* MoCuNi$_{2}$ (space group Pmm2): MACE-MPA-0 (machine-learned potential) volume of the unit cell (4 atoms) 49.60 Å³, volume per atom 12.40 Å³